| formula | space group | theory | result |
|---|---|---|---|
| CdMg2ZnTe4 | Pmm2 | LDA | unit cell volume 253.9 Å³; number of formula units Z 1 |
| TiP2 (titanium diphosphide) | P-62m | r²SCAN | conventional cell volume (9 atoms) 135.9 Å³ |
| K2SrF4 | Pbam | r²SCAN | cell volume (14 atoms) 264.5 Å³ |
| Ba2Sr3V3O13 | P-1 | r²SCAN+U | conventional cell volume (Z = 2) 672.0 Å³ |
| Ca2Au3In4 | Pnma | r²SCAN | unit cell volume 843.1 Å³; number of atoms in the cell 36 |
| Bi2FePdO6 | P21/c | r²SCAN+U+rVV10 | unit cell volume (Z = 4) 490.0 Å³; volume per atom 12.25 Å³ |
| rhombohedral bismuth ferrite | - | MACE-MPA-0 (machine-learned potential) | unit-cell volume (hexagonal axes) 394.0 Å³; number of atoms in the cell 30 |
| SrAgAs | P-6m2 | PET-OMat-S (machine-learned potential) | unit cell volume (3 atoms) 77.61 Å³ |
| ordered Sn0.25Si0.75 | P-3m1 | revPBE | conventional cell volume 194.8 Å³; number of atoms in the cell 8 |
| ZrPtSi2 | Pmc21 | PBEsol | conventional cell volume (8 atoms) 129.6 Å³ |
| CaSbF5 | P21/c | r²SCAN | unit cell volume 406.3 Å³; number of formula units Z 4 |
| HfTiN2 | P4/mmm | PBEsol | unit cell volume 41.78 Å³; number of formula units Z 1 |